Formula, Symmetry, Case, Functional, Remark, Result
HfZr2Ru3, P4/mmm, "-4.5% uniaxial strain along [001], other dimensions held", MACE-MPA-0 (machine-learned potential), -, min. optical phonon freq. at Γ (imag. as negative) 74.90 cm⁻¹
WRu5N3, P3m1, -, PBEsol, -, min. optical phonon freq. at Γ (imag. as negative) -48.83 cm⁻¹
Zn2Au2ZrSr, P-3m1, -, PET-OMAD-S (machine-learned potential), -, min. optical phonon freq. at Γ (imag. as negative) 66.85 cm⁻¹
Pd2LaBaP2, P-3m1, at 3 GPa, PBEsol, -, min. optical phonon freq. at Γ (imag. as negative) 74.33 cm⁻¹
Y2SbSe, P4/mmm, -, LDA, -, min. optical phonon freq. at Γ (imag. as negative) 67.70 cm⁻¹
Pd3Ir3Ge2Si, P-6, -, PET-OMAD-S (machine-learned potential), -, min. optical phonon freq. at Γ (imag. as negative) 52.15 cm⁻¹
Sn3PdRh2La2, Amm2, -, PET-MAD-S 1.6 (machine-learned potential), -, min. optical phonon freq. at Γ (imag. as negative) 38.42 cm⁻¹
AuSnSb, P3m1, at 1.5 GPa, vdW-DF-cx, -, min. optical phonon freq. at Γ (imag. as negative) 94.15 cm⁻¹
RhPdSrGe2, I-4m2, -, HSE06, -, min. optical phonon freq. at Γ (imag. as negative) 109.9 cm⁻¹
CsSeO4, P-1, -, HISS, -, min. optical phonon freq. at Γ (imag. as negative) 36.56 cm⁻¹
CaCs2I4, I4/mmm, -0.8% biaxial strain in the (001) plane, r2SCAN, -, min. optical phonon freq. at Γ (imag. as negative) 23.79 cm⁻¹; average high-frequency dielectric constant 2.960; mean long-wavelength refractive index 1.720; birefringence (ne − no) -0.011
Ag2KRbSe2, P4mm, -, PET-MAD-S 1.6 (machine-learned potential), -, min. optical phonon freq. at Γ (imag. as negative) 49.42 cm⁻¹
CdTlSbCl6, P312, -, MACE-MPA-0 (machine-learned potential), -, min. optical phonon freq. at Γ (imag. as negative) 30.04 cm⁻¹
alpha-GaN, -, +4.5% shear strain between [1-100] and [11-20], PBEsol+D4, -, min. optical phonon freq. at Γ (imag. as negative) 133.3 cm⁻¹
YCaAgF6, P3, -, r2SCAN, -, min. optical phonon freq. at Γ (imag. as negative) 14.33 cm⁻¹; average high-frequency dielectric constant 2.658; mean long-wavelength refractive index 1.630; birefringence (ne − no) 0.019
ZrAgP2, P4/nmm, -, PBEsol, -, min. optical phonon freq. at Γ (imag. as negative) -59.20 cm⁻¹
TaTiSb, I4/mmm, +1.8% shear strain between [001] and [110], SevenNet-0 (machine-learned potential), -, min. optical phonon freq. at Γ (imag. as negative) 59.43 cm⁻¹
Ni3Ca2, P-3m1, on the lattice of Sr2Ni3, PBEsol, -, min. optical phonon freq. at Γ (imag. as negative) 70.94 cm⁻¹
Sr3BaO4, Pm-3m, +2% biaxial strain in the (001) plane, PBEsol, -, min. optical phonon freq. at Γ (imag. as negative) 40.23 cm⁻¹
1T-SiTe2, P-3m1, -2% uniaxial strain along [11-20], rVV10, -, min. optical phonon freq. at Γ (imag. as negative) 77.44 cm⁻¹
Mn3Ge, I4/mmm, -1% biaxial strain in the (100) plane, r2SCAN, not the ground state, min. optical phonon freq. at Γ (imag. as negative) 177.0 cm⁻¹
AlYSe3, R3m, on the lattice of BiAlSe3, rVV10, -, min. optical phonon freq. at Γ (imag. as negative) -32.12 cm⁻¹
InAu3Sc4, R-3m, -, r2SCAN, -, min. optical phonon freq. at Γ (imag. as negative) 20.53 cm⁻¹
CaGeSeO6, P312, -, PBEsol, -, min. optical phonon freq. at Γ (imag. as negative) 185.1 cm⁻¹